DFT results

* VSn<sub>2</sub>TlCl<sub>8</sub> (P-1, #2): r²SCAN+U+rVV10 asymptotic Curie temperature 0.65 K
* BiAu<sub>2</sub>Sr<sub>2</sub> (Immm, #71): r²SCAN+rVV10 partial DOS of Sr 4d states at E<sub>F</sub> per eV and Sr atom 0.40, partial DOS of Au 5d states at E<sub>F</sub> per eV and Au atom 0.045, partial DOS of Bi 6s states at E<sub>F</sub> per eV and Bi atom 0.056, partial DOS of Bi 6p states at E<sub>F</sub> per eV and Bi atom 0.30
* film of NiSb(0001) [P6<sub>3</sub>/mmc] on GaAs(110) [F-43m], coincidence cell 4: r²SCAN+rVV10 smallest cross-interface atomic separation 2.23 Å, interfacial dipole energy -0.143 eV
* SnPtCa<sub>2</sub>O<sub>6</sub> (P2<sub>1</sub>/c, #14), Er at the Ca position, growth conditions most conducive to defect formation: r²SCAN with HSE06 band edges (remark: further charges may be stable) formation energy at the VBM for charge state +1 -0.88 eV, formation energy at the VBM for charge state 0 1.33 eV
* amorphous (B<sub>2</sub>O<sub>3</sub>)<sub>0.591</sub>(Y<sub>2</sub>O<sub>3</sub>)<sub>0.148</sub>(SiO<sub>2</sub>)<sub>0.261</sub>: r²SCAN+rVV10 (remark: a learned potential made the glass) κ<sub>min</sub> (Cahill-Pohl, 300 K) 1.0 W/m-K, high-temperature minimum thermal conductivity (Cahill model) 1.2 W/m-K, longitudinal acoustic (LA) sound velocity v<sub>LA</sub> 5.06 km s⁻¹, transverse acoustic velocity 2.88 km s⁻¹
* V<sub>2</sub>Hf<sub>2</sub>CN<sub>3</sub> (Cmmm, #65): DFT-r2SCAN mean density of states in a window of roughly ±0.2 eV centred on E<sub>F</sub> 0.471 states/eV per atom
* ZnCdMg<sub>2</sub>O<sub>4</sub> (P-4m2, #115), +1% strain along [001], no Poisson relaxation: optPBE-vdW computed direct gap E<sub>g</sub>,dir 1.385 eV
* BaCoN3 (C2/m): r²SCAN shifted to the HSE06 gap n(0) 2.49, ε<sub>∞</sub> 6.20, refractive index at 589 nm 3.07, birefringence in the long-wavelength limit 1.298, refractive-index anisotropy at 589 nm 1.623, direct absorption onset at α = 1 μm⁻¹ 2.10 eV
* Al<sub>3</sub>Pd<sub>2</sub>Ba (Cmcm, #63): DFT-r2SCAN CIELAB lightness L* 77, CIE a* 2, b* (CIELAB color) 2, C*<sub>ab</sub> 3
* Pt<sub>2</sub>FeCa<sub>2</sub> (Immm, #71): DFT-r2SCAN Drude plasma energy ħΩ_p 3.80 eV, √⟨v_F²⟩ 5.08 ×10⁵ m/s, interconnect figure of merit ρλ 18.6 ×10⁻¹⁶ Ω m², minimum plasma frequency 2.43 eV, maximum plasma energy ħω_p 4.54 eV, resistivity–mean free path product along the best axis 13.6 ×10⁻¹⁶ Ω m²
* Hf4Si2CP (P-3m1): SevenNet-0 (machine-learned potential) bulk elastic modulus 161 GPa
* Co5Ga6 (Immm): DFT-r2SCAN average Co Bader charge -0.35 e, average Ga Bader charge 0.29 e
* Al<sub>2</sub>RhRu<sub>3</sub>Ti<sub>2</sub> (Pmm2, #25): DFT-r2SCAN a-axis length 3.040 Å, lattice constant b 4.269 Å, lattice parameter c 8.536 Å
* Rb<sub>6</sub>Br<sub>2</sub>Cl<sub>3</sub>F (C2/m, #12): DFT-HSE06 computed minimum vertical gap between the valence and conduction bands 5.76 eV, computed band gap with SOC 5.64 eV, computed minimum direct band gap with spin-orbit coupling 5.64 eV
* PbAg<sub>2</sub>GeSe<sub>4</sub> (I222, #23): r²SCAN+rVV10 mean energy of the filled germanium 4s states measured from the valence band edge -11.00 eV, Ge 4p orbital occupancy per atom 2.3, Se 4p orbital occupancy per atom 4.6, mean energy of the filled selenium 4p states measured from the valence band edge -3.90 eV
* C7H12O2 (P21): r²SCAN+rVV10 hole mass along the a-axis 2.2 m0, hole effective mass along the b axis 5.5 m0
* Ca2CoGe2 (C2/m): DFT-r2SCAN partial DOS of Ca 3d states at E<sub>F</sub> per eV and Ca atom 0.19, partial DOS of Co 3d states at E<sub>F</sub> per eV and Co atom 0.67, partial DOS of Ge 4s states at E<sub>F</sub> per eV and Ge atom 0.017, partial DOS of Ge 4p states at E<sub>F</sub> per eV and Ge atom 0.25
* YGdO<sub>2</sub>Se (P3m1, #156): DFT-r2SCAN convex hull distance ΔE<sub>hull</sub> 2 meV per atom, cohesive energy per atom 6.65 eV/atom, mass per unit volume 6.71 g cm⁻³
* Ag5Au6Zn (C2/m): DFT-r2SCAN partial DOS of Ag 4d states at E<sub>F</sub> per eV and Ag atom 0.043, partial DOS of Au 5d states at E<sub>F</sub> per eV and Au atom 0.091, partial DOS of Zn 3d states at E<sub>F</sub> per eV and Zn atom 0.005
* ordered VSe<sub>0.25</sub>S<sub>1.75</sub> (R3m, #160): HSE06+D3(BJ) ΔE<sub>f</sub> -1.07 eV/atom
* AlB2-type ScB2 (P6/mmm): vdW-DF2 second-order elastic constant C<sub>33</sub> 350 GPa, second-order elastic constant C<sub>44</sub> 162 GPa, second-order elastic constant C<sub>66</sub> 202 GPa
* CdCu<sub>2</sub>SiTe<sub>2</sub>S<sub>2</sub> (Fmm2, #42): HSE06 + SOC intrinsic S at T = 600 K (DOS scattering model) -908 μV K⁻¹, intrinsic S at T = 900 K (DOS scattering model) -619 μV K⁻¹
* KCuUSe3 (Cmcm): r²SCAN+rVV10 (remark: the magnetic order is undecided) largest atom-resolved magnetic moment 2.01 μ_B, saturation magnetic polarisation J<sub>s</sub> 0.15 T
* lithium hexahydroxostannate (P2<sub>1</sub>/c, #14): DFT-r2SCAN mean on-site force constant Φ<sub>ii</sub> of Li 79 N/m, mean on-site force constant Φ<sub>ii</sub> of Sn 466 N/m, mean on-site force constant Φ<sub>ii</sub> of O 377 N/m, mean on-site force constant Φ<sub>ii</sub> of H 260 N/m
* Al<sub>2</sub>Ga<sub>3</sub>P<sub>3</sub>S<sub>3</sub> (Pmm2, #25), N at the S position, 2h position, fractional coordinates 0.5, 0.34, 0.73: r²SCAN with HSE06 band edges (remark: further charges may be stable) full width at half maximum of the emission band at 300 K for electron capture at charge 0 0.47 eV
* titanium(III) sulfide(11-23) surface (R-3, #148), terminated by a half layer of Ti over 3 S: DFT-r2SCAN average surface stress (f<sub>xx</sub> + f<sub>yy</sub>)/2 (positive in tension) 0.3 N/m
* Sr2TiRuO6 (I4/m): DFT-r2SCAN (remark: without LO-TO splitting) highest Γ-point phonon frequency 805 cm⁻¹
* MgZn2Al2Te6 (C2): r²SCAN+rVV10 mass per unit volume 4.81 g cm⁻³, decomposition energy (negative if stable) 19 meV per atom, cohesive energy per atom 3.13 eV/atom
* MnPbAg<sub>2</sub>F<sub>8</sub> (P2/m, #10): r²SCAN+U shifted to the HSE06 gap n(0) 1.89, ε<sub>∞</sub> 3.58, refractive index at 589 nm 2.08, birefringence in the long-wavelength limit 0.077, refractive-index anisotropy at 589 nm 0.135, direct absorption onset at α = 1 μm⁻¹ 2.33 eV
* Au<sub>2</sub>PtMg (P4/mmm, #123): DFT-r2SCAN Re(ε) at 633 nm -11, imaginary part of the dielectric constant at a wavelength of 633 nm 28
* Mo<sub>2</sub>ZrHfSi<sub>2</sub> (I4mm, #107): DFT-HSE06 computed E<sub>g</sub> 0.00 eV
* Al<sub>2</sub>Zn<sub>2</sub>S<sub>5</sub> (P2<sub>1</sub>, #4), temp. 600 K: DFT-r2SCAN phonon thermal conductivity (κ<sub>ph</sub>) 4.1 W/m-K, isotope-pure lattice thermal conductivity (LTC) 4.1 W/m-K, κ<sub>lat</sub> (grain size 100 nm) 2.2 W/m-K, lattice thermal diffusivity α<sub>L</sub> 2.1 mm²/s, volumetric heat capacity at constant volume 1.92 MJ/(m³ K), mode-heat-capacity-weighted average anharmonic linewidth as a percentage of frequency 2.6